DFT results

## Fr<sub>2</sub>LiAmBr<sub>6</sub> (Fm-3m, cubic)
r2SCAN+rVV10 shifted to the HSE06 gap results
direct absorption at 589 nm: 0.00 per μm
efficiency of an ideal solar cell 0.5 μm thick by direct absorption: 8.0 %

## Mg2Ga3CrS8 (R-3m)
r2SCAN meta-GGA results
quadrupole coupling size (Ga): 3.86 MHz
highest NQR line (Ga): 2.00 MHz
field gradient Vzz (Cr): -0.79 ×10²¹ V/m²
field gradient's asymmetry (Cr): 0.00
quadrupole coupling size (Cr): 2.88 MHz
highest NQR line (Cr): 1.44 MHz

## Ag<sub>2</sub>GaAl<sub>4</sub> (R-3m, rhombohedral)
r2SCAN meta-GGA results
electrons per atom (filled shells, Al 3p): 2.2
band centre from the Fermi level (filled shells, Al 3p): -4.40 eV

## MgGa<sub>2</sub>S<sub>4</sub> (P-42m, tetragonal)
SOGGA results
electron effective mass: 0.23 m_e

## Zn<sub>3</sub>GaAl<sub>3</sub> (P6<sub>3</sub>/m, hexagonal)
r2SCAN meta-GGA results
states at the Fermi level: 0.33 per eV per atom

## PbRuO<sub>3</sub> (P2<sub>1</sub>/m, monoclinic), 2 GPa
mTASK results
remark: doubtful
hole mass (harmonic mean over directions): 0.722 m_e

## Sc2In2AlN5 (R3m)
MACE-MPA-0 (machine-learned potential) results
volume: 11.5 Å³/atom

## Fd-3m YPt2(110) on Im-3m W(110)
r2SCAN+rVV10 results
work of separation: 4.24 J/m²
shortest distance across: 2.48 Å
contact potential: -0.626 eV